{"compound": "LiNbO3-type O3SnZn", "space_group": "R3c, no. 161", "system": "Li-on-Zn substitution", "method": "r²SCAN with HSE06 band edges", "no. of unpaired electrons for defect charge +1": 0.00, "no. of unpaired electrons for defect charge 0": 1, "no. of unpaired electrons for defect charge -1": 0.00}